{"formula": "SrLuCuS3", "sg": "Cmcm", "xc": "r²SCAN", "static dielectric constant κ": 14.6}
{"formula": "ilmenite-type CaPbO3", "xc": "LDA", "remark": "doubtful", "directionally averaged hole effective mass (harmonic mean) [mₑ]": 2.063}
{"formula": "ScPdSn", "sg": "P-62c", "xc": "r²SCAN", "unscreened Drude plasma frequency ħω_p [eV]": 1.99, "unscreened plasma energy (minimum over polarisation directions) [eV]": 1.26, "position of the lowest plasmon resonance [eV]": 13.79, "solar energy absorption of an opaque layer [%]": 45, "luminous transmittance of a 10 nm thick film [%]": 20, "width of the energy range where the principal components of Re ε differ in sign [eV]": 0.00}
{"formula": "Cs2KAsO4", "sg": "P21/m", "xc": "r²SCAN", "E_hull [meV/atom]": 0.0, "E_coh [eV per atom]": 3.93, "crystallographic density Dx [g/cm^3]": 4.25}
{"formula": "LiSrMgAu2", "sg": "I-4m2", "xc": "r²SCAN", "heat of formation [eV per atom]": -0.65}
{"formula": "RbReH2Cl8", "sg": "P-1", "xc": "r2SCAN+rVV10", "Rb 4p electron count per atom (filled states)": 6.0, "Rb 4p-band center vs. VBM (occupied states) [eV]": -9.79, "Re 5d electron count per atom (filled states)": 4.8, "Re 5d-band center vs. VBM (occupied states) [eV]": -3.77, "H 1s electron count per atom (filled states)": 0.4, "H 1s-band center vs. VBM (occupied states) [eV]": -6.21}
{"formula": "Zr2V4Zn3N3", "sg": "C2/c", "xc": "r²SCAN", "density of states at the Fermi level [per eV per atom]": 0.46}
{"formula": "RbZnP3O9", "sg": "R32", "xc": "r²SCAN", "elastic constant C11 [GPa]": 81.1, "elastic constant C12 [GPa]": 33.4, "elastic constant C13 [GPa]": 19.1, "elastic constant C33 [GPa]": 155, "elastic constant C44 [GPa]": 32.7, "elastic constant C14 [GPa]": -4.3}